First-principles data

monoclinic La2MoSiO8 [P21/c], absolute temperature 300 K; r²SCAN; frequency below which heat is carried (50%) 51 cm-1; frequency below which heat is carried (90%) 254 cm-1
CdSnSb2 [I-42d], at 300 K; r²SCAN+rVV10; frequency below which heat is carried (50%) 23 cm-1; frequency below which heat is carried (90%) 64 cm-1
tetragonal Zn5In2S8 [I-4m2], absolute temperature 600 K; r²SCAN; frequency below which heat is carried (50%) 40 cm-1; frequency below which heat is carried (90%) 70 cm-1
monoclinic diindium triselenide [C2/m], absolute temperature 300 K; r²SCAN+rVV10; frequency below which heat is carried (50%) 31 cm-1; frequency below which heat is carried (90%) 126 cm-1
perovskite SrIrO3, absolute temperature 300 K; r²SCAN; frequency below which heat is carried (50%) 60 cm-1; frequency below which heat is carried (90%) 190 cm-1
monoclinic sodium metastannate [C2/c], absolute temperature 600 K; r²SCAN; frequency below which heat is carried (50%) 76 cm-1; frequency below which heat is carried (90%) 218 cm-1
norrishite (KLiMn2Si4O12), absolute temperature 600 K; r²SCAN+U; frequency below which heat is carried (50%) 144 cm-1; frequency below which heat is carried (90%) 461 cm-1
triclinic Cu2AuF8 [P-1], absolute temperature 300 K; r²SCAN+rVV10; frequency below which heat is carried (50%) 44 cm-1; frequency below which heat is carried (90%) 152 cm-1
orthorhombic Ca5Al2Sb6 [Pbam], absolute temperature 600 K; r²SCAN+rVV10; frequency below which heat is carried (50%) 40 cm-1; frequency below which heat is carried (90%) 92 cm-1
triclinic calcium manganese diphosphate [P-1], absolute temperature 600 K; r²SCAN+U; frequency below which heat is carried (50%) 75 cm-1; frequency below which heat is carried (90%) 549 cm-1
hexagonal actinium tribromide [P63/m], absolute temperature 600 K; r²SCAN+rVV10; frequency below which heat is carried (50%) 32 cm-1; frequency below which heat is carried (90%) 100 cm-1
half-Heusler NbRuSb, absolute temperature 300 K; r²SCAN; frequency below which heat is carried (50%) 85 cm-1; frequency below which heat is carried (90%) 181 cm-1